Simulation summary

Crystal; Symmetry; Functional; Remark; Total magnetic moment per formula unit [μ_B]
Fe6HgSi4; R-3m; GGA-PBE; -; 0.00
Co6GeSi5; Pmm2; GGA-PBE; another spin order may be lower; 2.10
MgNi2Bi; P4/mmm; r2SCAN+rVV10; -; 0.00
CaGeO3 (calcium metagermanate); I4_1/a, tetragonal; HSE; -; 0.00
ZrHf3C4; Cmmm, orthorhombic; r²SCAN; -; 0.00
Y9C4OI8; Pmmn, orthorhombic; r2SCAN+rVV10; -; 0.00
Gd3AsO3; C2/m, monoclinic; r²SCAN; -; 0.00
Ni8ThCaB2; P6/mmm, hexagonal; r²SCAN; -; 0.00